Calculations on Ru$_2$Ba$_3$O$_9$ (R-3m) with r²SCAN yield a net moment of 0.00 μB/formula unit.

Calculations on Zr$_{26}$YO$_{54}$ (Fm-3m) with r²SCAN yield a net moment of 0.00 μB/formula unit.

With r²SCAN, we obtain for Nb3Au (Pm-3n) (remark: the magnetic order is undecided) a net moment of 0.7 μB/formula unit.

Calculations on VAu2 (Cmcm) with GGA-PBEsol (remark: other calculations of this phase find no net moment) yield a net moment of 1.67 μB/formula unit.

Calculations on Au$_2$Ti (I4/mmm) with PBEsol+SOC yield a net moment of 0.32 μB/formula unit.

With HSE06+D3, we obtain for AgHg2GaSe4 (I-42m) a net moment of 0.00 μB/formula unit.

Calculations on BaCaFe4O7 (Cc) with r2SCAN+U yield a net moment of 0.00 μB/formula unit.

Calculations on FeCo2 (I4/mmm) with GGA-PBEsol yield a net moment of 5.61 μB/formula unit.

Calculations on WCu$_2$Br$_6$ (R-3) with rVV10+SOC (remark: doubtful: a missing or small moment may come from starting with too little spin, or none) yield a net moment of 0.00 μB/formula unit.

Calculations on V$_2$ZrF$_8$ (C2/m) with r2SCAN+U yield a net moment of 0.00 μB/formula unit.

Calculations on V$_2$S$_2$SeTe (P3m1) with PBE+D3(BJ) (remark: another spin order may be lower) yield a net moment of 1.65 μB/formula unit.

With rVV10, we obtain for FeAl (Pm-3m) a net moment of 0.67 μB/formula unit.